Calculated properties

| formula | space group | method | remark | result |
|---|---|---|---|---|
| GaBP2 | R3m, rhombohedral | PET-MAD-S 1.6+D3(BJ) (machine-learned potential) | - | conventional cell volume (hexagonal axes, Z = 3) 186.2 Å³; volume per atom 15.52 Å³ |
| RuPtNi2Si4 | Pm, monoclinic | BLYP | doubtful: it relaxed to a cell whose proportions differ from the given one's by over 8% | conventional cell volume (8 atoms) 115.7 Å³ |
| CrTiHfN3 | P3m1, trigonal | MACE-MPA-0 (machine-learned potential) | - | conventional cell volume 58.66 Å³; number of atoms in the cell 6 |
| Li2ZnGe | F-43m, cubic | hybrid DFT (HSE06) | - | conventional cell volume (16 atoms) 229.0 Å³ |
| HfV2Te4 | Cm, monoclinic | DFT-PBEsol | - | conventional cell volume (Z = 2) 333.6 Å³ |
| TiCu3In2 | P4/mmm, tetragonal | DFT-PBEsol | - | conventional cell volume 92.98 Å³; number of formula units Z 1 |
| V7Ru | I4/mmm, tetragonal | DFT-PBEsol | - | conventional cell volume (Z = 2) 206.1 Å³ |
| TiAg2Al | Fm-3m | EAM (force field) | - | conventional cell volume (Z = 4) 286.9 Å³ |